{"formula": "Li2ZnSiTe4", "sg": "I-42m", "xc": "strained cells' stresses (r2SCAN)", "longitudinal elastic constant supplied to AMSET [GPa]": 51}
{"formula": "cadmium zinc selenide (CdZn2Se3)", "sg": "Cc", "xc": "strained cells' stresses (r2SCAN+rVV10)", "longitudinal elastic constant supplied to AMSET [GPa]": 94}
{"formula": "cadmium beryllium selenide (CdBeSe2)", "sg": "I-42d", "xc": "strained cells' stresses (r2SCAN)", "longitudinal elastic constant supplied to AMSET [GPa]": 103}
{"formula": "ilmenite-type ZnSnO3", "xc": "strained cells' stresses (r2SCAN)", "longitudinal elastic constant supplied to AMSET [GPa]": 234}
{"formula": "silver zinc gallium telluride (AgZnGaTe3)", "sg": "Cm", "xc": "strained cells' stresses (r2SCAN)", "longitudinal elastic constant supplied to AMSET [GPa]": 74}